DFT results

compound  symmetry  functional  result
HfCo2Au  P4/mmm  r²SCAN  energy above hull 154 meV/atom; cohesive energy 5.01 eV/atom; states at Fermi level 0.28 per eV per atom; unenhanced Sommerfeld coefficient 2.68 mJ/(mol K²); density 14.46 g/cm³; formation energy with spin-orbit coupling -0.229 eV/atom
BaLa2NbN4  Cmcm  r²SCAN  energy above hull 90 meV/atom; cohesive energy 5.76 eV/atom; states at Fermi level 0.37 per eV per atom; unenhanced Sommerfeld coefficient 7.04 mJ/(mol K²); density 6.24 g/cm³
Ag2MgSnTe4  I-42m  first-order quasi-harmonic phonons in HSE06 (with r2SCAN's k-mesh correction)  mean linear thermal expansion at 300 K by HSE06 7.9 10⁻⁶/K; mean linear thermal expansion from 300 to 1000 K by HSE06 8.3 10⁻⁶/K; mean Grüneisen parameter at 300 K by HSE06 0.76; thermal pressure coefficient at 300 K by HSE06 0.90 MPa/K; Reuss bulk modulus at 300 K by HSE06 37.2 GPa; heat capacity at constant pressure at 300 K by HSE06 194.4 J/(mol K)
Sr2AgAu  P21/m  r²SCAN  energy above hull 0.0 meV/atom; cohesive energy 3.03 eV/atom; states at Fermi level 0.61 per eV per atom; unenhanced Sommerfeld coefficient 5.80 mJ/(mol K²); density 6.55 g/cm³; formation energy with spin-orbit coupling -0.559 eV/atom